Simulation summary

compound & space group & functional & remark & result \\
\hline
YWB$_4$ & Pbam & HSE06 + spin-orbit coupling & - & S$_{undoped}$(300 K) with DOS scattering 176 μV/K; S$_{undoped}$(600 K) with DOS scattering 104 μV/K; S$_{undoped}$(900 K) with DOS scattering 49 μV/K \\
ordered In$_{1.5}$Ga$_{0.5}$F$_3$ & Fmmm & r²SCAN + spin-orbit coupling & The undoped crystal's own electrons and holes change the coefficient by 10 μV/K or more up to 10¹⁸ per cm³ at 900 K, and the second set's often at heavier doping and lower temperature too. Those values hang on the gap, and on giving electrons and holes the same relaxation time. r2SCAN usually makes a gap too narrow. HSE06 gives these bands a gap of 1.83 eV & S$_{undoped}$(900 K) with DOS scattering -422 μV/K \\
In$_2$AlAs$_3$ & I$\bar{4}$m2 & r²SCAN + spin-orbit coupling & The undoped crystal's own electrons and holes change the coefficient by 10 μV/K or more up to 10¹⁸ per cm³ at 900 K, and the second set's often at heavier doping and lower temperature too. Those values hang on the gap, and on giving electrons and holes the same relaxation time. r2SCAN usually makes a gap too narrow. HSE06 gives these bands a gap of 1.03 eV & S$_{undoped}$(600 K) with DOS scattering -634 μV/K; S$_{undoped}$(900 K) with DOS scattering -413 μV/K \\
KCuZrSe3 & Cmcm & r²SCAN + spin-orbit coupling & The undoped crystal's own electrons and holes change the coefficient by 10 μV/K or more up to 10¹⁹ per cm³ at 600 K and up to 10¹⁹ at 900 K, and the second set's often at heavier doping and lower temperature too. Those values hang on the gap, and on giving electrons and holes the same relaxation time. r2SCAN usually makes a gap too narrow. HSE06 gives these bands a gap of 0.96 eV & S$_{undoped}$(300 K) with DOS scattering 634 μV/K; S$_{undoped}$(600 K) with DOS scattering 329 μV/K; S$_{undoped}$(900 K) with DOS scattering 205 μV/K \\